Formula & Symmetry & Theory & Result \\
\hline
Ti2CaBaO6 & I-42m & DFT (r2SCAN) & unit cell volume (20 atoms) 241.0 Å³; volume per atom 12.05 Å³ \\
Hf3Pd2Zn4 & C2/m & DFT (r2SCAN) & volume of the conventional unit cell (Z = 2) 294.7 Å³; volume per atom 16.37 Å³ \\